[DFT (PBEsol)] Ca2ZnO3 (space group P21/m): lowest zone-centre optic mode frequency (negative when imaginary) = 39.72 cm-1, average electronic part of the relative permittivity = 4.321, zero-frequency electronic refractive index (directional average) = 2.079
[DFT (PBEsol)] AlWO4 (space group Cmmm): lowest zone-centre optic mode frequency (negative when imaginary) = 146.7 cm-1
[DFT (PBEsol)] Cd3HgS2Te2 (space group Pmm2): lowest zone-centre optic mode frequency (negative when imaginary) = 18.41 cm-1
[DFT (PBEsol)] Hg6S3Se2Te (space group P-4m2) (remark: metallic, and in good metals electrons carry most of the heat; the lattice part leaves out scattering by electrons, so may be too high): lowest zone-centre optic mode frequency (negative when imaginary) = 13.02 cm-1, lattice thermal conductivity (κxx + κyy + κzz)/3 at 300 K = 0.469 W/(m·K), κph(300 K) perpendicular to the c axis = 0.517 W/(m·K), lattice thermal conductivity κL along c at 300 K = 0.373 W/(m·K), average lattice thermal conductivity of the isotopically pure crystal at 300 K = 0.471 W/(m·K)
[Hartree-Fock] CdMgSe4SnZn (space group I-4): lowest zone-centre optic mode frequency (negative when imaginary) = 48.94 cm-1
[GFN1-xTB (tight binding)] ordered Si0.4375Ge0.5625 (space group P3m1): lowest zone-centre optic mode frequency (negative when imaginary) = 30.72 cm-1
[MACE-MPA-0 (machine-learned potential)] AlB2-type B2Cr (space group P6/mmm), under biaxial strain of +2.25% in the (11-20) plane: lowest zone-centre optic mode frequency (negative when imaginary) = 338.9 cm-1
[PET-OMat-S (machine-learned potential)] RuSeZr (space group F-43m), same cell size and shape as ZrRuTe: lowest zone-centre optic mode frequency (negative when imaginary) = 122.9 cm-1
[DFT (PBEsol)] Hf2CSn MAX phase (space group P63/mmc), +6.75% shear strain between [1-100] and [0001]: lowest zone-centre optic mode frequency (negative when imaginary) = 40.73 cm-1
[DFT (PBEsol)] Cd2MgSTe2 (space group I-4m2): lowest zone-centre optic mode frequency (negative when imaginary) = 37.44 cm-1
[DFT (PBEsol)] FeNaO6Pb2 (space group R3) (remark: doubtful): lowest zone-centre optic mode frequency (negative when imaginary) = 95.57 cm-1
[PET-OMAD-S (machine-learned potential)] Cd4STe4Zn (space group R3m): lowest zone-centre optic mode frequency (negative when imaginary) = 22.07 cm-1, lattice thermal conductivity (κxx + κyy + κzz)/3 at 300 K = 3.344 W/(m·K), κph(300 K) perpendicular to the c axis = 3.523 W/(m·K), average lattice thermal conductivity of the isotopically pure crystal at 300 K = 3.390 W/(m·K)
[HSE06 hybrid DFT] Ge4PdPt (space group P4/mmm): lowest zone-centre optic mode frequency (negative when imaginary) = 64.70 cm-1
[PET-OMAD-S (machine-learned potential)] As2GaIn5P4 (space group C2): lowest zone-centre optic mode frequency (negative when imaginary) = 58.28 cm-1
[r2SCAN meta-GGA] La3AlS (space group Pm-3m), on the lattice of La3ScS: lowest zone-centre optic mode frequency (negative when imaginary) = -42.68 cm-1
[HSE06 hybrid DFT] D023 InPd3, uniaxially strained by -1% along [001]: lowest zone-centre optic mode frequency (negative when imaginary) = 103.8 cm-1
[DFT (PBEsol)] PtRh2 (space group Immm): lowest zone-centre optic mode frequency (negative when imaginary) = 130.2 cm-1, electron-phonon mass enhancement parameter λ = 0.406, electron mean free path λ (300 K) = 6.552 nm
[r2SCAN meta-GGA] In2AlP2As (space group P3m1): lowest zone-centre optic mode frequency (negative when imaginary) = 51.47 cm-1, lattice thermal conductivity (κxx + κyy + κzz)/3 at 300 K = 35.76 W/(m·K), κph(300 K) perpendicular to the c axis = 38.49 W/(m·K), lattice thermal conductivity κL along c at 300 K = 30.31 W/(m·K), average lattice thermal conductivity of the isotopically pure crystal at 300 K = 35.88 W/(m·K)
[LDA+SOC] LiLuSTe (space group P3m1): lowest zone-centre optic mode frequency (negative when imaginary) = 88.91 cm-1
[HSE06 hybrid DFT] NbPt3 (space group Pm-3m), under biaxial strain of +0.5% in the (001) plane: lowest zone-centre optic mode frequency (negative when imaginary) = 100.5 cm-1
[HSE06 hybrid DFT] AlHfN (space group P4/nmm): lowest zone-centre optic mode frequency (negative when imaginary) = 120.9 cm-1
[DFT (PBEsol)] cubic perovskite BaMoO3 (space group Pm-3m), -2% uniaxial strain along [111]: lowest zone-centre optic mode frequency (negative when imaginary) = 135.7 cm-1
[HISS+SOC] Ca6S6Se2Zr (space group Fm-3m): lowest zone-centre optic mode frequency (negative when imaginary) = 101.1 cm-1
[DFT (PBEsol)] Ag5Co (space group Cmmm), same cell size and shape as PtAg5: lowest zone-centre optic mode frequency (negative when imaginary) = 92.69 cm-1
[PET-OMat-S (machine-learned potential)] WRuCoNi (space group Pmmm), +1% biaxial strain in the (001) plane: lowest zone-centre optic mode frequency (negative when imaginary) = 103.6 cm-1
[r2SCAN+rVV10] PtS2Se4V2 (space group P3m1): lowest zone-centre optic mode frequency (negative when imaginary) = -78.66 cm-1
[r2SCAN+D3(BJ)] Br2HgO2Sr2 (space group C2/m): lowest zone-centre optic mode frequency (negative when imaginary) = 60.10 cm-1, average electronic part of the relative permittivity = 3.667, zero-frequency electronic refractive index (directional average) = 1.915
[MACE-MPA-0 (machine-learned potential)] Ag4Mg3Ti (space group P4/mmm): lowest zone-centre optic mode frequency (negative when imaginary) = 54.44 cm-1
[HSE06 hybrid DFT] L12 ZrAl3 (space group Pm-3m), at 12 GPa: lowest zone-centre optic mode frequency (negative when imaginary) = 252.3 cm-1
[DFT (PBEsol)] La2SSe3Tl2 (space group P3m1), same cell size and shape as Y2Tl2SSe3: lowest zone-centre optic mode frequency (negative when imaginary) = 41.28 cm-1, average electronic part of the relative permittivity = 9.136, zero-frequency electronic refractive index (directional average) = 3.023, birefringence n∥ − n⊥ relative to the optic axis = 0.178
[rev-vdW-DF2] BFSe (space group P3m1): lowest zone-centre optic mode frequency (negative when imaginary) = 203.6 cm-1, lattice thermal conductivity (κxx + κyy + κzz)/3 at 300 K = 15.31 W/(m·K), κph(300 K) perpendicular to the c axis = 22.12 W/(m·K), average lattice thermal conductivity of the isotopically pure crystal at 300 K = 15.74 W/(m·K)
[r2SCAN meta-GGA] Dion–Jacobson layered perovskite CsNb3O10Sr2: lowest zone-centre optic mode frequency (negative when imaginary) = -34.06 cm-1, average electronic part of the relative permittivity = 4.278, zero-frequency electronic refractive index (directional average) = 2.068, birefringence n∥ − n⊥ relative to the optic axis = -0.137